Simulation summary

HfMoGe4 (space group C2/m) was studied in HSE03, where its unit-cell volume equals 196.3 Å³, its number of atoms in the cell equals 12 and its volume per atom equals 16.36 Å³.
Within DFT (r2SCAN), GaSc3O6 (gallium scandium oxide) (space group R3) is found to have a unit-cell volume (hexagonal axes) of 337.3 Å³ and a number of atoms in the cell of 30.